| formula | space group | measured | method | result |
|---|---|---|---|---|
| K$_2$NaAlAs$_2$O$_6$ | P$\bar{3}$m1, #164 | - | r²SCAN | mean atomic volume 14 Å³ per atom |
| LiY$_3$As$_2$Se$_2$ | R$\bar{3}$m, #166 | - | HSE | calculated smallest direct gap 1.71 eV; mass density 5.05 g/cm^3 |
| La6Pb2CN | Fm-3m | - | r²SCAN | E$_{form}$ -0.8 eV/atom |
| Zr$_2$Co$_3$Sn$_2$ | P$\bar{4}$m2, #115 | - | r²SCAN | E$_{form}$ -0.4 eV/atom |
| Ba$_4$CdZnP$_4$ | Cm, #8 | - | r2SCAN+rVV10 | net magnetization 0.0 μ_B/atom |
| SrPb$_2$AuO$_6$ | Cmmm, #65 | - | r²SCAN | signed spin polarisation of the current (majority +, minority −) 0.0 % |
| divanadium carbide | Pbcn, #60 | V2C (Fe2N type, P63/mmc): density = 5750 kg/m³ | GGA-PBE | mass density 5.77 g/cm^3; decomposition energy (negative if stable) -56 meV atom⁻¹; cohesive energy of the solid 6.70 eV/atom; DOS(E$_F$) 0.52 per eV per atom |
| CaBi$_2$O$_2$F | P$\bar{3}$m1, #164 | - | r2SCAN+rVV10 | mass density 7.21 g/cm^3; decomposition energy (negative if stable) 91 meV atom⁻¹; cohesive energy of the solid 4.42 eV/atom |
| CdOsF6 | R-3 | - | r²SCAN | E$_{form}$ -2.1 eV/atom |
| Nb$_5$GaSn$_2$ | I4/mcm, #140 | - | r²SCAN | E$_{form}$ -0.3 eV/atom |
| Hg$_3$Ge$_3$Si$_5$O$_{17}$ | C2, #5 | - | r²SCAN | net magnetization 0.0 μ_B/atom |
| NaBeSb | P6$_3$/mmc, #194 | - | r2SCAN+rVV10 | net magnetization 0.0 μ_B/atom |